Computed values

formula & space group & functional & result \\
\hline
BiIn₂Se & No. 12 & HSE12s+SOC & unit cell volume 223.8 Å³; number of atoms in the cell 8; volume per atom 27.98 Å³ \\
AgY₂Ge₂ & No. 12 & r²SCAN & conventional cell volume (20 atoms) 432.2 Å³ \\
SnZnCa & No. 186 & OFR2 & volume of the unit cell (6 atoms) 137.2 Å³ \\
In₂AgSbTe₂ & No. 119 & rev-vdW-DF2 & conventional cell volume 428.5 Å³; number of formula units Z 2 \\
MoZn₂YO₆ & No. 1 & r²SCAN & unit-cell volume 117.4 Å³; number of formula units Z 1; volume per atom 11.74 Å³ \\
hexagonal NiSe & P63/mmc & r²SCAN & unit-cell volume (4 atoms) 60.77 Å³ \\
Zr₂HfSe₆ & No. 164 & r²SCAN & unit cell volume (9 atoms) 240.9 Å³; volume per atom 26.77 Å³ \\
Hg₅S₃Te₂ & No. 160 & PET-OMat-S (machine-learned potential) & cell volume V (hexagonal axes) 926.0 Å³; number of formula units Z 3; volume per atom 30.87 Å³ \\
LiGe2As3 & Imm2 & r²SCAN & unit cell volume 276.1 Å³; number of formula units Z 2 \\
Pt₄TaCa₂Si₃ & No. 115 & vdW-DF3-opt2 & volume of the conventional unit cell 180.1 Å³; number of atoms in the cell 10 \\
YCaNa₃Se₄ & No. 215 & SevenNet-l3i5 (machine-learned potential) & unit cell volume (9 atoms) 283.2 Å³ \\
ScZr₃B₂C₄ & No. 38 & GGA-PBEsol & cell volume V (20 atoms) 233.6 Å³; volume per atom 11.68 Å³ \\